According to optB86b-vdW, IrPt7 in Fm-3m has a conventional cell volume of 488.5 Å³ and a number of formula units Z of 4. At the DFT-r2SCAN level, Mg3Cd2HgTe6 in P3m1 shows a conventional cell volume (Z = 1) of 415.2 Å³. At the PET-OMat-S (machine-learned potential) level, W2MoO9 in P-3m1 shows a conventional cell volume (Z = 1) of 170.3 Å³. According to rev-vdW-DF2, P4SeO7 in P-1 has a conventional cell volume of 375.6 Å³, a number of atoms in the cell of 24 and a volume per atom of 15.65 Å³.